Computed values

1. KPb2F5 (Cmcm): r2SCAN Vzz(K) -1.09 ×10²¹ V/m², (Vxx − Vyy)/Vzz at the K site 0.91, abs(CQ) for K 1.59 MHz, max. NQR freq. (K) 0.897 MHz, Vzz(Pb) -11.0 ×10²¹ V/m², (Vxx − Vyy)/Vzz at the Pb site 0.49
2. rock salt LiBr, Li vacancy hopping, q=-1: CCSD(T) embedded in RPA+ hopping barrier ΔEm for the shortest site-to-site jump (3.87 Å) 0.37 eV
3. IrRhFe (I4mm): r2SCAN volume 13.4 Å3/atom
4. Zr2Ti5Co2Ni (P4/mbm): r2SCAN spontaneous magnetization 0.11 T, spin polarization at the Fermi level 2 %
5. NiAs-type SnCu (P63/mmc), +2% biaxial strain in the (0001) plane: HSE06 lowest optical phonon frequency at Γ (imaginary shown as negative) 94.08 cm-1
6. Ni₃HfSi₄ (Pm), -4.5% biaxial strain parallel to (010): r2SCAN electronic DOS in a window of about ±0.2 eV centered on the Fermi energy 0.443 states/eV per atom, strain energy per atom 48.54 meV/atom, ⟨σ∥⟩ (tension positive) -12.48 GPa
7. Al₂CuPt (Fm3̄m): r2SCAN modulus of rigidity 45.1 GPa, Young's modulus of elasticity 124 GPa, Poisson's coefficient ν 0.38, ρ 9.49 g/cm³, bulk modulus −V(∂P/∂V) 173 GPa, universal anisotropy index (5G_V/GR + KV/KR − 6) 9.1
8. CeCo2Cl8 (C2/c): r²SCAN+U+rVV10 volume 23.1 Å3/atom
9. Ti₄LaSr₃O₁₂ (Amm2): r²SCAN+U m(Ti) 0.19 Bohr magnetons
10. TaBi₃O₇ (P1̄), interstitial Bi (Biᵢ): HSE06 (remark: further charges may be stable) (+3/+1) CTL above the VBM 2.49 eV, (+3/+1) CTL below the CBM 1.23 eV, (+1/−1) CTL above the VBM 2.70 eV, (+1/−1) CTL below the CBM 1.03 eV
11. Ba₃P₆O₆N₈ (P3̄), C substitutional on O (CO), host decomposition products as atomic reservoirs: r²SCAN with HSE06 band edges (remark: further charges may be stable) ΔEf(q = +1) with the Fermi energy at the VBM 3.11 eV, ΔEf(q = 0) with the Fermi energy at the VBM 4.52 eV, ΔEf(q = -1) with the Fermi energy at the VBM 7.27 eV, ΔEf(q = -2) with the Fermi energy at the VBM 10.87 eV
12. Au₃SbS₃ (R3c): HSE06+SOC intrinsic thermopower at 900 K -605 μV K⁻¹